r2SCAN0 run on NbF5 (niobium pentafluoride) (space group C2/m) finished: unit cell volume (Z = 8) = 690.2 Å³
DFT (PBEsol) run on Cd2Mg4TeSe5 (space group P1) finished: unit cell volume = 333.9 Å³, number of atoms in the cell = 12